Calculated properties

Calculations on GeBi₂STe₃ in R3m, no. 160 with DFT-LDA yield a cell volume (hexagonal axes) of 603.3 Å³ and a number of atoms in the cell of 21.
Calculations on Cu₈Ti₁₅NbO₄₀ in P1, no. 1 with HSE06 hybrid DFT yield a cell volume of 682.9 Å³ and a number of formula units Z of 1.
Calculations on TaMnB₂ in Pnma, no. 62 with r2SCAN meta-GGA yield a cell volume (Z = 4) of 156.2 Å³.
Calculations on GeC₂P₄ in Pn3̄m, no. 224 with r2SCAN meta-GGA yield a cell volume (Z = 2) of 907.2 Å³.
With GGA-PBE, we obtain for gamma-tin(IV) nitride a cell volume (56 atoms) of 762.7 Å³.
With PET-OMat-S (machine-learned potential), we obtain for WSiC₂ in P6₃mc, no. 186 a cell volume (Z = 2) of 93.82 Å³ and a volume per atom of 11.73 Å³.
Calculations on CaHfO3 in Cmcm with GGA-PBEsol yield a cell volume (20 atoms) of 245.5 Å³ and a volume per atom of 12.28 Å³.
Calculations on AgAuGa₈ in C222, no. 21 with GGA-PBEsol yield a cell volume (Z = 2) of 363.5 Å³.